DFT results

compound & space group & functional & result \\
\hline
Al$_{2}$AsGa$_{2}$N$_{3}$ & Cmm2, orthorhombic & HISS & computed smallest direct gap 0.772 eV \\
Mo$_{2}$TaW & P4/mmm, tetragonal & DFT-r2SCAN & elastic constant (C11) 478 GPa; elastic constant (C12) 165 GPa; elastic constant (C13) 165 GPa; elastic constant (C33) 474 GPa; elastic constant (C44) 105 GPa; elastic constant (C66) 100 GPa \\
MgNb$_{4}$O$_{10}$ & P1, triclinic & HSE06 with spin–orbit coupling & undoped Seebeck coefficient (best conducting, 600 K) -308 μV/K; undoped Seebeck coefficient (best conducting, 900 K) -681 μV/K; undoped Seebeck coefficient (second, 600 K) -852 μV/K; undoped Seebeck coefficient (second, 900 K) -180 μV/K; undoped Seebeck coefficient (third, 900 K) -116 μV/K \\
Mg2HgSe3 & Cc & r2SCAN+rVV10 & nearest neighbours (Mg–Se) 2.56 Å; nearest neighbours (Hg–Se) 2.66 Å \\
AlPd$_{3}$Zn$_{2}$Zr$_{3}$ & Amm2, orthorhombic & DFT-r2SCAN & elastic constant (C44) 43.5 GPa; elastic constant (C55) 62.7 GPa; elastic constant (C66) 68.6 GPa \\
Br$_{12}$NiSc$_{7}$ & R-3, rhombohedral & r2SCAN+rVV10 & other spins edge below the valence band top 0.46 eV; other spins edge above the conduction band bottom 0.01 eV \\
Rb$_{2}$O (100) [Fm-3m]/NaTlO$_{2}$ (10-14) [R-3m] stack & - & r2SCAN+rVV10 & work of separation 0.477 J/m²; shortest distance across 2.84 Å; interface dipole -2.61 eV \\
FeRu$_{2}$Si & Fm-3m, cubic & DFT-PBEsol & phonon-limited resistivity at 300 K 19 μΩ cm \\